Q: What does HSE06 with spin–orbit coupling give for electrons in TiNb₂O₇ (titanium niobium oxide) (space group Cm)?
A: The Seebeck coefficient at room temperature and a carrier concentration of 1e+18 cm⁻³ is -498 uV/K, the Seebeck coefficient at room temperature and a carrier concentration of 1e+19 cm⁻³ is -303 uV/K, the Seebeck coefficient at room temperature and a carrier concentration of 1e+20 cm⁻³ is -130 uV/K and the Seebeck coefficient at room temperature and a carrier concentration of 1e+21 cm⁻³ is -12 uV/K.

Q: What does r²SCAN with spin–orbit coupling give for electrons in BaSrMgP2 (space group Cmc21)?
A: The Seebeck coefficient at room temperature and a carrier concentration of 1e+18 cm⁻³ is -402 uV/K, the Seebeck coefficient at room temperature and a carrier concentration of 1e+19 cm⁻³ is -212 uV/K, the Seebeck coefficient at room temperature and a carrier concentration of 1e+20 cm⁻³ is -70 uV/K and the Seebeck coefficient at room temperature and a carrier concentration of 1e+21 cm⁻³ is -33 uV/K.

Task: estimate the r²SCAN with spin–orbit coupling result for holes in Zr₂Ni₂AlBi (space group I4̄2d) (remark: The undoped crystal's own electrons and holes change the coefficient by 10 μV/K or more up to 10¹⁹ per cm³ at 600 K and up to 10²⁰ at 900 K, and the second set's often at heavier doping and lower temperature too. Those values, of which some even have their sign reversed, hang on the gap, and on giving electrons and holes the same relaxation time. HSE06 gives these bands a gap of 0.68 eV).
Answer: Seebeck coefficient at room temperature and a carrier concentration of 1e+18 cm⁻³ 721 uV/K, Seebeck coefficient at room temperature and a carrier concentration of 1e+19 cm⁻³ 523 uV/K, Seebeck coefficient at room temperature and a carrier concentration of 1e+20 cm⁻³ 327 uV/K and Seebeck coefficient at room temperature and a carrier concentration of 1e+21 cm⁻³ 148 uV/K

Q: What does HSE06 with spin–orbit coupling give for holes in Zn₂SnSiAs₄ (space group I4̄)?
A: The Seebeck coefficient at room temperature and a carrier concentration of 1e+18 cm⁻³ is 443 uV/K, the Seebeck coefficient at room temperature and a carrier concentration of 1e+19 cm⁻³ is 258 uV/K, the Seebeck coefficient at room temperature and a carrier concentration of 1e+20 cm⁻³ is 111 uV/K and the Seebeck coefficient at room temperature and a carrier concentration of 1e+21 cm⁻³ is 41 uV/K.

Q: What does HSE06 with spin–orbit coupling give for electrons in Mg₂HgS₃ (space group Fdd2)?
A: The Seebeck coefficient at room temperature and a carrier concentration of 1e+18 cm⁻³ is -319 uV/K, the Seebeck coefficient at room temperature and a carrier concentration of 1e+19 cm⁻³ is -141 uV/K and the Seebeck coefficient at room temperature and a carrier concentration of 1e+20 cm⁻³ is -38 uV/K.

Task: estimate the r²SCAN with spin–orbit coupling result for electrons in RbZn₂(BO₃)Cl₂ (space group R32).
Answer: Seebeck coefficient at room temperature and a carrier concentration of 1e+18 cm⁻³ -403 uV/K, Seebeck coefficient at room temperature and a carrier concentration of 1e+19 cm⁻³ -212 uV/K and Seebeck coefficient at room temperature and a carrier concentration of 1e+20 cm⁻³ -68 uV/K

Task: estimate the HSE06 with spin–orbit coupling result for electrons in BaSb₂O₆ (barium antimonate) (space group P3̄1m).
Answer: Seebeck coefficient at room temperature and a carrier concentration of 1e+18 cm⁻³ -386 uV/K, Seebeck coefficient at room temperature and a carrier concentration of 1e+19 cm⁻³ -197 uV/K and Seebeck coefficient at room temperature and a carrier concentration of 1e+20 cm⁻³ -61 uV/K

Task: estimate the HSE06 with spin–orbit coupling result for electrons in SnO(SO₄) (space group C2/c).
Answer: Seebeck coefficient at room temperature and a carrier concentration of 1e+18 cm⁻³ -430 uV/K, Seebeck coefficient at room temperature and a carrier concentration of 1e+19 cm⁻³ -237 uV/K and Seebeck coefficient at room temperature and a carrier concentration of 1e+20 cm⁻³ -82 uV/K